DFT results

compound, space group, functional, resistivity times mean free path along worst axis [×10⁻¹⁶ Ω m²]
orthorhombic PdSr3, Cmcm, r²SCAN+rVV10, 75.1